DFT results

CaEuPd₄Tl₂ in P6̄m2 by r2SCAN meta-GGA -> free-carrier plasma frequency 4.43 eV, v_F,rms 5.61 ×10⁵ m/s, ρλ 15.3 ×10⁻¹⁶ Ω m², min. plasma freq. 3.02 eV, Drude plasma energy (maximum over directions) 4.99 eV, product of bulk resistivity and mean free path (ρ_0λ) along the optimal axis 12.1 ×10⁻¹⁶ Ω m²
Ti₂Nb₄Ge₃C₃ in C2/c by r2SCAN meta-GGA -> free-carrier plasma frequency 3.95 eV, v_F,rms 4.12 ×10⁵ m/s, ρλ 14.8 ×10⁻¹⁶ Ω m², min. plasma freq. 2.96 eV, Drude plasma energy (maximum over directions) 4.42 eV, product of bulk resistivity and mean free path (ρ_0λ) along the optimal axis 12.2 ×10⁻¹⁶ Ω m²